According to r²SCAN, Ca2Zn3Ga2 (C2/m) has a reflectance at 450 nm of 60 %, a reflectance at 550 nm of 64 %, a reflectance at 633 nm of 65 % and a reflectance at 650 nm of 65 %. According to PET-OMat-S (machine-learned potential), In3PSb2 (Imm2, no. 44) has a θD from elastic constants of 213.5 K. At the r²SCAN level, Ni3IrSb8 (nickel iridium antimonide) (P2/m, no. 10) shows a N(EF) of 0.35 per eV per atom. According to GW (G₀W₀@HSE06), Na4CdOF4 (P42/m) has a calculated band gap of 4.99 eV. At the PET-MAD-S 1.6 (machine-learned potential) level, pentacopper silicide (P-62m, no. 189) shows a lowest ω_opt(Γ) (< 0 if imaginary) of 133.4 cm-1. According to GGA-PBEsol, InVPF6 (P3, no. 143) has a lowest ω_opt(Γ) (< 0 if imaginary) of 69.82 cm-1. According to r2SCAN+rVV10, PrPt2(100) [Fd-3m] on Cu(100) [Fm-3m], fit 2 has a work of separation W_sep of 2.84 J/m², a minimum atom–atom distance between film and substrate of 2.48 Å and a work function difference (PrPt2 minus Cu) of -0.315 eV. According to r2SCAN+U, K3CrP2O8 (C2/m, no. 12) has a maximum spin moment within an atomic sphere of 2.46 μB. At the r²SCAN level, K3NbF8 (potassium niobium fluoride) (P63mc, no. 186) shows a c-axis hole mass mh,c of 1.6 m0. At the phonons at Γ and the response to a field (r2SCAN+rVV10) level, MgCdSe2 (Pna21) (temperature: 300, bands: hse06, carriers: holes, doping: 19) shows a static relative permittivity supplied to AMSET of 7.9 and an effective polar optical phonon energy ħω_po of 29 meV. According to PET-OMAD-S (machine-learned potential), Mo2SrSi2C (P4/mmm, no. 123) (+1.2% shear strain between [100] and [001]) (remark: without LO-TO splitting) has a highest optical phonon frequency at Γ of 591 cm-1. At the r²SCAN level, Ba3LaIrO6 (barium lanthanum iridium oxide) (R-3c, no. 167) shows a calculated band gap of 1.88 eV. According to r²SCAN, Sb substituting for Se in SrSeO3 (Pnma) (12.5% Sb) has a M_tot per cell of 1 μB and a largest local magnetic moment (spin contribution) of 0.222 μB. At the SevenNet-l3i5 (machine-learned potential) level, intermetallic Mg2AgAl (P63/mmc, no. 194) shows an average volume per atom of 19.8 Å^3/atom. At the r2SCAN+rVV10 level, a randomly mixed alloy of Sb1.25Rh0.75Te3 (R-3m, no. 166) shows an average nearest-neighbor distance d(Sb–Te) of 3.06 Å and an average nearest-neighbor distance d(Rh–Te) of 2.72 Å. At the r2SCAN+rVV10 level, CdAlCl4 (cadmium aluminum chloride) (P-1, no. 2) shows an average self-force constant of Cd of 76 N/m, an average self-force constant of Al of 262 N/m and an average self-force constant of Cl of 95 N/m. At the PET-MAD-S 1.6 (machine-learned potential) level, B20 ruthenium monosilicide (-1% uniaxial strain along [110]) shows a lowest ω_opt(Γ) (< 0 if imaginary) of 135.0 cm-1. At the r2SCAN+U level, KUO5P (C2/c, no. 15) shows an effective mass of electrons of 6.90 m0. According to r²SCAN, CaBi2O4 (calcium bismuth oxide) (Pnma, no. 62) has a mean Bader atomic volume of calcium of 12.0 Å^3, a mean Bader atomic volume of bismuth of 20.7 Å^3 and a mean Bader atomic volume of oxygen of 14.6 Å^3. At the r2SCAN+rVV10 level, AsTeS2 (P1, no. 1) shows a bandgap pressure coefficient αP of -475 meV/GPa, a calculated ∂Eg/∂(ln V) of 3.74 eV, a calculated direct band gap deformation potential ∂Eg,dir/∂ln V of 5.46 eV and a bulk modulus of 7.9 GPa. At the r2SCAN+rVV10 level, CsRbAu2O2 (cesium rubidium gold oxide) (Amm2, no. 38) shows an a-axis hole effective mass of 0.19 m0, a c-axis hole mass mh,c of 12 m0 and a mh* (∥ b) of 19 m0. According to PET-OMAD-S (machine-learned potential), Al2In3AsN2P2 (Cm, no. 8) has an average volume per atom of 19.1 Å^3/atom. At the TM level, LiZn2AlS4 (lithium zinc aluminum sulfide) (I-42m, no. 121) shows a directionally averaged hole effective mass (harmonic mean) of 0.552 m0. At the r²SCAN level, Na2Ru(NO)(NO2)4(OH)·2H2O (C2/m, no. 12) shows an E_above_hull of 85 meV/atom, a cohesive energy of the solid of 3.92 eV/atom and a density of 2.37 g/cc. At the HSE level, Cs2CaMn2Te4 (cesium calcium manganese telluride) (C2/m, no. 12) (+2.4% biaxial strain in the (010) plane, other dimensions held) shows a magnetization M of 0.00 μ_B/atom. According to r²SCAN, HfZrPt6 (P4/mmm) has a N(EF) including spin-orbit coupling of 0.06 per eV per atom and a cohesive energy including spin-orbit coupling of 6.41 eV/atom. According to r2SCAN+rVV10, the (311) surface plane of CuAt (F-43m, no. 216) has a surface energy γ of 0.30 J/m². According to GGA-PBEsol, the (20-21) surface plane of intermetallic ZrTiVMn3 (P63mc, no. 186) (no spin) has a surface energy γ of 2.95 J/m². At the MS1 level, VScO2Cl2 (Pmm2, no. 25) (remark: doubtful: it includes the strain energy of another functional's geometry) shows an energy of mixing ΔE_mix (reference states: ScOCl and VOCl, both in space group Pmmn) of 17.34 meV/atom. According to r2SCAN+U, NiCr2ZrO6 (Pc) has a magnetization M of 0.40 μ_B/atom. At the r²SCAN level, InTi3Se6 (indium titanium selenide) (R-3, no. 148) shows a room-temperature resistivity of 130.0 uOhm cm. At the r2SCAN+rVV10 level, a Ru-on-Ti substitution (RuTi) (7-fold site) in Ti5Se4 (titanium selenide) (I4/m, no. 87) (1 in 15) (remark: doubtful: it includes the strain energy of another functional's geometry) shows a substitutional energy of 1.57 eV.